Simulation summary

According to r2SCAN+rVV10, ordered In0.5Ga0.5S (Pmn2_1) has a hydrogenic acceptor binding energy of 53.7 meV, an effective acceptor Bohr radius aA of 9.7 angstrom, a donor level depth EC − ED (hydrogenic model) of 34.1 meV, an effective Bohr radius of a hydrogenic donor of 15.1 angstrom and a static dielectric constant for point-charge screening of 13.7.